Simulation summary

| Crystal | Space group | Theory | Result |
|---|---|---|---|
| FeIn$_3$Rh$_4$ | P4/mmm, no. 123 | DFT-r2SCAN | ω$_p$ 3.18 eV; rms Fermi velocity ⟨v_F²⟩^(1/2) 4.44 ×10⁵ m/s; bulk resistivity × electron mean free path 25.0 ×10⁻¹⁶ Ω m²; ω$_p$,min 2.41 eV; maximum Drude plasma frequency 3.50 eV; electrical resistivity times electron mean free path (ρ·λ) for transport along the best axis 21.7 ×10⁻¹⁶ Ω m² |
| Al$_7$Ga$_4$Y$_3$ | C2/m, no. 12 | DFT-r2SCAN | ω$_p$ 3.69 eV; rms Fermi velocity ⟨v_F²⟩^(1/2) 5.76 ×10⁵ m/s; bulk resistivity × electron mean free path 22.7 ×10⁻¹⁶ Ω m²; ω$_p$,min 3.37 eV; maximum Drude plasma frequency 4.00 eV; electrical resistivity times electron mean free path (ρ·λ) for transport along the best axis 20.1 ×10⁻¹⁶ Ω m² |
| Pd$_2$SbSc | Pmmn, no. 59 | DFT-r2SCAN | ω$_p$ 1.91 eV; rms Fermi velocity ⟨v_F²⟩^(1/2) 4.53 ×10⁵ m/s; bulk resistivity × electron mean free path 65.2 ×10⁻¹⁶ Ω m²; ω$_p$,min 1.71 eV; maximum Drude plasma frequency 2.18 eV; electrical resistivity times electron mean free path (ρ·λ) for transport along the best axis 52.8 ×10⁻¹⁶ Ω m² |
| Nb3WMo8 | Immm | DFT-r2SCAN | ω$_p$ 6.76 eV; rms Fermi velocity ⟨v_F²⟩^(1/2) 7.61 ×10⁵ m/s; bulk resistivity × electron mean free path 8.80 ×10⁻¹⁶ Ω m²; ω$_p$,min 6.57 eV; maximum Drude plasma frequency 6.90 eV; electrical resistivity times electron mean free path (ρ·λ) for transport along the best axis 8.49 ×10⁻¹⁶ Ω m² |
| ClHSc | R$\bar{3}$m, no. 166 | r2SCAN+rVV10 | ω$_p$ 1.39 eV; rms Fermi velocity ⟨v_F²⟩^(1/2) 2.23 ×10⁵ m/s; bulk resistivity × electron mean free path 67.4 ×10⁻¹⁶ Ω m²; ω$_p$,min 0.15 eV; maximum Drude plasma frequency 1.70 eV; electrical resistivity times electron mean free path (ρ·λ) for transport along the best axis 45.4 ×10⁻¹⁶ Ω m² |
| Ga$_2$NiZn | Cmcm, no. 63 | DFT-r2SCAN | ω$_p$ 5.64 eV; rms Fermi velocity ⟨v_F²⟩^(1/2) 8.40 ×10⁵ m/s; bulk resistivity × electron mean free path 13.8 ×10⁻¹⁶ Ω m²; ω$_p$,min 5.26 eV; maximum Drude plasma frequency 6.32 eV; electrical resistivity times electron mean free path (ρ·λ) for transport along the best axis 11.5 ×10⁻¹⁶ Ω m² |
| Ge$_3$La$_2$Ni | P6/mmm, no. 191 | DFT-r2SCAN | ω$_p$ 2.67 eV; rms Fermi velocity ⟨v_F²⟩^(1/2) 3.87 ×10⁵ m/s; bulk resistivity × electron mean free path 27.7 ×10⁻¹⁶ Ω m²; ω$_p$,min 2.60 eV; maximum Drude plasma frequency 2.82 eV; electrical resistivity times electron mean free path (ρ·λ) for transport along the best axis 24.0 ×10⁻¹⁶ Ω m² |
| NbMo3Fe8 | P3m1 | DFT-r2SCAN | ω$_p$ 2.69 eV; rms Fermi velocity ⟨v_F²⟩^(1/2) 2.49 ×10⁵ m/s; bulk resistivity × electron mean free path 17.9 ×10⁻¹⁶ Ω m²; ω$_p$,min 2.65 eV; maximum Drude plasma frequency 2.70 eV; electrical resistivity times electron mean free path (ρ·λ) for transport along the best axis 17.0 ×10⁻¹⁶ Ω m² |
| V6O13 | C2/m | r2SCAN+U | ω$_p$ 1.30 eV; rms Fermi velocity ⟨v_F²⟩^(1/2) 2.82 ×10⁵ m/s; bulk resistivity × electron mean free path 96.3 ×10⁻¹⁶ Ω m²; ω$_p$,min 0.18 eV; maximum Drude plasma frequency 2.13 eV; electrical resistivity times electron mean free path (ρ·λ) for transport along the best axis 38.2 ×10⁻¹⁶ Ω m² |
| La2AuZn3Al4 | P-4m2 | DFT-r2SCAN | ω$_p$ 4.59 eV; rms Fermi velocity ⟨v_F²⟩^(1/2) 7.05 ×10⁵ m/s; bulk resistivity × electron mean free path 16.8 ×10⁻¹⁶ Ω m²; ω$_p$,min 4.10 eV; maximum Drude plasma frequency 4.82 eV; electrical resistivity times electron mean free path (ρ·λ) for transport along the best axis 15.4 ×10⁻¹⁶ Ω m² |
| Zr4Pt2O | I4/mmm | DFT-r2SCAN | ω$_p$ 2.27 eV; rms Fermi velocity ⟨v_F²⟩^(1/2) 3.16 ×10⁵ m/s; bulk resistivity × electron mean free path 33.6 ×10⁻¹⁶ Ω m²; ω$_p$,min 1.50 eV; maximum Drude plasma frequency 2.56 eV; electrical resistivity times electron mean free path (ρ·λ) for transport along the best axis 27.8 ×10⁻¹⁶ Ω m² |
| Cu3Al | Pmmm | DFT-r2SCAN | ω$_p$ 8.55 eV; rms Fermi velocity ⟨v_F²⟩^(1/2) 11.2 ×10⁵ m/s; bulk resistivity × electron mean free path 7.69 ×10⁻¹⁶ Ω m²; ω$_p$,min 8.35 eV; maximum Drude plasma frequency 8.92 eV; electrical resistivity times electron mean free path (ρ·λ) for transport along the best axis 7.26 ×10⁻¹⁶ Ω m² |
| IrNi$_2$ | Immm, no. 71 | DFT-r2SCAN | ω$_p$ 5.46 eV; rms Fermi velocity ⟨v_F²⟩^(1/2) 3.97 ×10⁵ m/s; bulk resistivity × electron mean free path 7.90 ×10⁻¹⁶ Ω m²; ω$_p$,min 4.57 eV; maximum Drude plasma frequency 6.73 eV; electrical resistivity times electron mean free path (ρ·λ) for transport along the best axis 5.14 ×10⁻¹⁶ Ω m² |
| Mo$_2$VW$_4$ | P$\bar{1}$, no. 2 | DFT-r2SCAN | ω$_p$ 6.65 eV; rms Fermi velocity ⟨v_F²⟩^(1/2) 8.06 ×10⁵ m/s; bulk resistivity × electron mean free path 9.55 ×10⁻¹⁶ Ω m²; ω$_p$,min 6.45 eV; maximum Drude plasma frequency 6.94 eV; electrical resistivity times electron mean free path (ρ·λ) for transport along the best axis 8.61 ×10⁻¹⁶ Ω m² |
| IrLaO$_5$ | P$\bar{1}$, no. 2 | DFT-r2SCAN | ω$_p$ 0.40 eV; rms Fermi velocity ⟨v_F²⟩^(1/2) 0.88 ×10⁵ m/s; bulk resistivity × electron mean free path 313 ×10⁻¹⁶ Ω m²; ω$_p$,min 0.31 eV; maximum Drude plasma frequency 0.47 eV; electrical resistivity times electron mean free path (ρ·λ) for transport along the best axis 268 ×10⁻¹⁶ Ω m² |
| Al$_3$Ni$_2$Ti$_3$ | P$\bar{6}$2m, no. 189 | DFT-r2SCAN | ω$_p$ 2.90 eV; rms Fermi velocity ⟨v_F²⟩^(1/2) 2.49 ×10⁵ m/s; bulk resistivity × electron mean free path 16.7 ×10⁻¹⁶ Ω m²; ω$_p$,min 2.21 eV; maximum Drude plasma frequency 3.94 eV; electrical resistivity times electron mean free path (ρ·λ) for transport along the best axis 10.7 ×10⁻¹⁶ Ω m² |
| InIr$_4$MgSc$_2$ | P4/mmm, no. 123 | DFT-r2SCAN | ω$_p$ 5.23 eV; rms Fermi velocity ⟨v_F²⟩^(1/2) 7.27 ×10⁵ m/s; bulk resistivity × electron mean free path 13.8 ×10⁻¹⁶ Ω m²; ω$_p$,min 5.19 eV; maximum Drude plasma frequency 5.25 eV; electrical resistivity times electron mean free path (ρ·λ) for transport along the best axis 13.7 ×10⁻¹⁶ Ω m² |
| Ga$_2$RuY$_6$ | P$\bar{6}$2m, no. 189 | DFT-r2SCAN | ω$_p$ 2.02 eV; rms Fermi velocity ⟨v_F²⟩^(1/2) 2.00 ×10⁵ m/s; bulk resistivity × electron mean free path 26.8 ×10⁻¹⁶ Ω m²; ω$_p$,min 1.99 eV; maximum Drude plasma frequency 2.09 eV; electrical resistivity times electron mean free path (ρ·λ) for transport along the best axis 26.7 ×10⁻¹⁶ Ω m² |
| AuNi$_4$Ta | F$\bar{4}$3m, no. 216 | DFT-r2SCAN | ω$_p$ 2.86 eV; rms Fermi velocity ⟨v_F²⟩^(1/2) 2.46 ×10⁵ m/s; bulk resistivity × electron mean free path 15.9 ×10⁻¹⁶ Ω m² |
| Fe$_8$Mn$_4$Y | I4/mmm, no. 139 | DFT-r2SCAN | ω$_p$ 2.05 eV; rms Fermi velocity ⟨v_F²⟩^(1/2) 1.74 ×10⁵ m/s; bulk resistivity × electron mean free path 21.7 ×10⁻¹⁶ Ω m²; ω$_p$,min 1.28 eV; maximum Drude plasma frequency 3.06 eV; electrical resistivity times electron mean free path (ρ·λ) for transport along the best axis 10.4 ×10⁻¹⁶ Ω m² |
| Ag$_4$Ga$_4$Mg$_3$ | C2/m, no. 12 | DFT-r2SCAN | ω$_p$ 5.72 eV; rms Fermi velocity ⟨v_F²⟩^(1/2) 8.45 ×10⁵ m/s; bulk resistivity × electron mean free path 13.9 ×10⁻¹⁶ Ω m²; ω$_p$,min 4.62 eV; maximum Drude plasma frequency 6.42 eV; electrical resistivity times electron mean free path (ρ·λ) for transport along the best axis 11.6 ×10⁻¹⁶ Ω m² |
| Cu3TiTe2Se2 | Cmm2 | DFT-r2SCAN | ω$_p$ 2.09 eV; rms Fermi velocity ⟨v_F²⟩^(1/2) 2.38 ×10⁵ m/s; bulk resistivity × electron mean free path 29.2 ×10⁻¹⁶ Ω m²; ω$_p$,min 1.28 eV; maximum Drude plasma frequency 3.04 eV; electrical resistivity times electron mean free path (ρ·λ) for transport along the best axis 14.9 ×10⁻¹⁶ Ω m² |
| Ca$_3$GaIn$_2$ | P$\bar{3}$m1, no. 164 | DFT-r2SCAN | ω$_p$ 6.16 eV; rms Fermi velocity ⟨v_F²⟩^(1/2) 9.53 ×10⁵ m/s; bulk resistivity × electron mean free path 12.6 ×10⁻¹⁶ Ω m²; ω$_p$,min 6.14 eV; maximum Drude plasma frequency 6.17 eV; electrical resistivity times electron mean free path (ρ·λ) for transport along the best axis 12.6 ×10⁻¹⁶ Ω m² |
| ZrCuAuAl | P63mc | DFT-r2SCAN | ω$_p$ 3.44 eV; rms Fermi velocity ⟨v_F²⟩^(1/2) 4.09 ×10⁵ m/s; bulk resistivity × electron mean free path 18.6 ×10⁻¹⁶ Ω m²; ω$_p$,min 3.00 eV; maximum Drude plasma frequency 3.65 eV; electrical resistivity times electron mean free path (ρ·λ) for transport along the best axis 18.2 ×10⁻¹⁶ Ω m² |
| Ir$_2$NbSrTi | I$\bar{4}$m2, no. 119 | DFT-r2SCAN | ω$_p$ 2.89 eV; rms Fermi velocity ⟨v_F²⟩^(1/2) 3.33 ×10⁵ m/s; bulk resistivity × electron mean free path 20.3 ×10⁻¹⁶ Ω m²; ω$_p$,min 2.83 eV; maximum Drude plasma frequency 3.01 eV; electrical resistivity times electron mean free path (ρ·λ) for transport along the best axis 17.4 ×10⁻¹⁶ Ω m² |
| LaSi$_3$Zn$_4$ | P4/mmm, no. 123 | DFT-r2SCAN | ω$_p$ 4.36 eV; rms Fermi velocity ⟨v_F²⟩^(1/2) 8.05 ×10⁵ m/s; bulk resistivity × electron mean free path 22.1 ×10⁻¹⁶ Ω m²; ω$_p$,min 2.65 eV; maximum Drude plasma frequency 4.99 eV; electrical resistivity times electron mean free path (ρ·λ) for transport along the best axis 17.5 ×10⁻¹⁶ Ω m² |
| CCaRu$_2$Si | Cmcm, no. 63 | DFT-r2SCAN | ω$_p$ 3.66 eV; rms Fermi velocity ⟨v_F²⟩^(1/2) 3.42 ×10⁵ m/s; bulk resistivity × electron mean free path 13.3 ×10⁻¹⁶ Ω m²; ω$_p$,min 2.88 eV; maximum Drude plasma frequency 4.05 eV; electrical resistivity times electron mean free path (ρ·λ) for transport along the best axis 11.1 ×10⁻¹⁶ Ω m² |
| CRu$_2$SiTh | Cmcm, no. 63 | DFT-r2SCAN | ω$_p$ 2.98 eV; rms Fermi velocity ⟨v_F²⟩^(1/2) 3.89 ×10⁵ m/s; bulk resistivity × electron mean free path 22.7 ×10⁻¹⁶ Ω m²; ω$_p$,min 2.40 eV; maximum Drude plasma frequency 3.70 eV; electrical resistivity times electron mean free path (ρ·λ) for transport along the best axis 15.5 ×10⁻¹⁶ Ω m² |
| Y3Pd2In | P4/mmm | DFT-r2SCAN | ω$_p$ 4.94 eV; rms Fermi velocity ⟨v_F²⟩^(1/2) 6.13 ×10⁵ m/s; bulk resistivity × electron mean free path 12.8 ×10⁻¹⁶ Ω m²; ω$_p$,min 4.52 eV; maximum Drude plasma frequency 5.13 eV; electrical resistivity times electron mean free path (ρ·λ) for transport along the best axis 11.8 ×10⁻¹⁶ Ω m² |
| Ag$_3$Ca$_3$Mg$_2$ | P6$_3$/mcm, no. 193 | DFT-r2SCAN | ω$_p$ 3.95 eV; rms Fermi velocity ⟨v_F²⟩^(1/2) 5.09 ×10⁵ m/s; bulk resistivity × electron mean free path 17.9 ×10⁻¹⁶ Ω m²; ω$_p$,min 3.79 eV; maximum Drude plasma frequency 4.02 eV; electrical resistivity times electron mean free path (ρ·λ) for transport along the best axis 17.7 ×10⁻¹⁶ Ω m² |
| InMg$_2$Sn$_2$ | Cmmm, no. 65 | DFT-r2SCAN | ω$_p$ 7.80 eV; rms Fermi velocity ⟨v_F²⟩^(1/2) 12.2 ×10⁵ m/s; bulk resistivity × electron mean free path 10.5 ×10⁻¹⁶ Ω m²; ω$_p$,min 7.21 eV; maximum Drude plasma frequency 8.58 eV; electrical resistivity times electron mean free path (ρ·λ) for transport along the best axis 8.96 ×10⁻¹⁶ Ω m² |
| B$_3$Cr$_3$Pt | Cmcm, no. 63 | DFT-r2SCAN | ω$_p$ 2.86 eV; rms Fermi velocity ⟨v_F²⟩^(1/2) 3.15 ×10⁵ m/s; bulk resistivity × electron mean free path 19.9 ×10⁻¹⁶ Ω m²; ω$_p$,min 1.34 eV; maximum Drude plasma frequency 4.17 eV; electrical resistivity times electron mean free path (ρ·λ) for transport along the best axis 9.45 ×10⁻¹⁶ Ω m² |